First-principles data

CaLa2AgAl3Ge2 in Amm2
functional: PET-OMat-S (machine-learned potential)
VRH shear modulus G: 37.43 GPa
E_VRH: 93.80 GPa
Poisson's ratio from the Hill-averaged bulk and shear moduli: 0.253
longitudinal wave speed c_L in a polycrystal: 4.634 km/s
transverse wave speed c_T in a polycrystalline solid: 2.664 km/s
θ_D from elastic constants: 310.6 K